DFT results

r2SCAN+rVV10 predicts that C13H13ClN2O (P-1) has a volume of 9 Å³ per atom.
r2SCAN+rVV10 predicts that NTe3Y3 (P21/c) has a shear modulus of 24 GPa and a Young's modulus of 62 GPa.
DFT-r2SCAN predicts that a Sb substitutional on As (site 2 of 2) in As2Ba2Ge (P21/c) (1 of 16 replaced) has a lattice constant a of 8.830 Å, a lattice constant b of 9.793 Å, a lattice constant c of 7.737 Å, a mean distance from the doped site to its nearest neighbour of 2.587 Å and a change in volume per atom of 1.015 %.
r2SCAN with HSE06 band edges predicts that a Ho substitutional on Na in O3-NaO2Rh (remark: further charges may be stable) has a zero phonon line (hole capture at charge +1) of 2.00 eV, a relaxation energy (hole capture at charge +1) of 0.83 eV, a mean phonon energy (hole capture at charge +1) of 50 meV, a lower bound on the Huang Rhys factor (hole capture at charge +1) of 16.5, a classical barrier to nonradiative capture (hole capture at charge +1) of 0.41 eV and an emission peak if radiative (hole capture at charge +1) of 1.17 eV.